Simulation summary

Within r2SCAN meta-GGA, GaAu4Mg2Y (R-3m) is found to have an absorptive part of the interband relative permittivity at 3 eV of 8.2 and an absorptive part of the interband relative permittivity at 5 eV of 5.5.

The Ga vacancy in IGZO (ZnInGaO4) (R3m) was studied in r²SCAN with HSE06 band edges (remark: further charges may be stable), where its transition level ε(2−/3−) measured from the VBM equals 2.10 eV and its transition level ε(2−/3−) measured down from the CBM equals 0.91 eV.

PuTlO3 (Fd-3m) was studied in r2SCAN meta-GGA, where its μ_0M_s equals 0.39 T.

CuPtZr4 (Cmmm) was studied in r2SCAN meta-GGA, where its main component V_zz of the EFG tensor at Cu equals -4.58 ×10²¹ V/m², its copper electric field gradient (EFG) asymmetry parameter equals 0.05, its Cu NQCC (absolute value) equals 24.3 MHz and its highest Cu NQR frequency equals 12.2 MHz.